DFT results

## In₃(PO₄)₂ (I-43d)
r2SCAN shifted to the HSE06 gap results
photon energy at which the direct absorption coefficient reaches 10 μm⁻¹: 4.56 eV
direct absorption coefficient at 589 nm: 0.00 per μm
ideal solar cell efficiency for a 0.5 μm thick absorber with direct absorption only: 0.0 %